Computed values

PET-MAD-S 1.6 (machine-learned potential) run on Sc2SbSe (C2/m) finished: conventional cell volume = 183.0 Å³, number of formula units Z = 2
MACE-MPA-0+D3(BJ) (machine-learned potential) run on BaMgS2 (Pnma) finished: conventional cell volume = 413.4 Å³, number of formula units Z = 4
r2SCAN run on Ba2YFeO6 (Fm-3m) finished: conventional cell volume = 548.4 Å³, number of atoms in the cell = 40
BEEF-vdW run on TiTa3 (C2/m) finished: conventional cell volume = 144.2 Å³, number of formula units Z = 2
HSE06+D3(BJ) run on C22H24Te4 (P-1) (remark: doubtful: the cell isn't fully relaxed) finished: conventional cell volume = 1111 Å³, number of formula units Z = 2
WC run on Al2BP2As (P3m1) finished: conventional cell volume (Z = 1) = 109.5 Å³
MACE-MPA-0 (machine-learned potential) run on Fe2PtCo9 (P4/mmm) finished: conventional cell volume = 139.3 Å³, number of formula units Z = 1
r²SCAN+rVV10 run on Zn7(ClO4)(NO3)13 (P3) finished: conventional cell volume (Z = 1) = 705.9 Å³, volume per atom = 11.03 Å³
PBE run on HfCo3C4 (P6_3/m) finished: conventional cell volume (16 atoms) = 157.1 Å³
r²SCAN+D3(BJ) run on Ag2In2TeSe3 (C2) finished: conventional cell volume = 463.7 Å³, number of atoms in the cell = 16
TM run on BaMg3O4 (Cmmm) finished: conventional cell volume (16 atoms) = 197.5 Å³
optB88-vdW run on LiZn2AlSe4 (I-4) finished: conventional cell volume = 378.1 Å³, number of formula units Z = 2, volume per atom = 23.63 Å³